Calculated properties

GaCuSi2As4 in I-42m, temperature: 300 by self-consistent phonons (a learned potential corrected by r2SCAN, on DFT's structure as the potential relaxed it when warm) → SCPH phonon free energy at 300 K using a machine-learned potential corrected to r2SCAN -5.0 meV/atom, S_vib (300 K, SCPH, r2SCAN-corrected MLIP) 234.4 J/(mol K), minimum T with no imaginary phonon modes (SCPH + r²SCAN-corrected MLIP) 0.0 K, σ^A (300 K, SCPH, r2SCAN-corrected MLIP, no zero-point motion) 0.18